Simulation summary

InAl2N3 (P3m1) | GGA-PBEsol | lowest Γ-point phonon frequency excluding acoustic modes (imaginary reported as negative) 105.2 cm⁻¹ | mean κ_lat (T = 300 K) 79.05 W/m·K | κph(300 K) perpendicular to the c axis 97.55 W/m·K | c-axis phonon thermal conductivity κph at T = 300 K 42.03 W/m·K | isotopically pure lattice thermal conductivity κ_pure at 300 K, averaged over x, y and z 79.51 W/m·K
BN (No. 42) | vdW-DF-cx | lowest Γ-point phonon frequency excluding acoustic modes (imaginary reported as negative) 702.7 cm⁻¹
Al3PAs2 (No. 119) | vdW-DF-cx | lowest Γ-point phonon frequency excluding acoustic modes (imaginary reported as negative) 87.95 cm⁻¹
AlB2-type MoB2 | GGA-PBE | lowest Γ-point phonon frequency excluding acoustic modes (imaginary reported as negative) 285.8 cm⁻¹
TiTaIr2 (No. 123) | GGA-PBEsol | lowest Γ-point phonon frequency excluding acoustic modes (imaginary reported as negative) 90.16 cm⁻¹
ordered Sr0.5Ba0.5F2 (No. 123) | GGA-PBEsol | lowest Γ-point phonon frequency excluding acoustic modes (imaginary reported as negative) 106.3 cm⁻¹ | mean clamped-ion dielectric constant 2.353 | isotropically averaged refractive index n(λ → ∞) 1.534 | ne − no 0.003
Ba2CuO2Cl (No. 166), +1.5% uniaxial strain along [0001] | GGA-PBEsol | lowest Γ-point phonon frequency excluding acoustic modes (imaginary reported as negative) 43.26 cm⁻¹ | mean κ_lat (T = 300 K) 2.903 W/m·K | κph(300 K) perpendicular to the c axis 3.173 W/m·K | c-axis phonon thermal conductivity κph at T = 300 K 2.362 W/m·K | isotopically pure lattice thermal conductivity κ_pure at 300 K, averaged over x, y and z 2.918 W/m·K
Re3Ga (No. 223) | PET-OMAD-S (machine-learned potential) | lowest Γ-point phonon frequency excluding acoustic modes (imaginary reported as negative) 62.35 cm⁻¹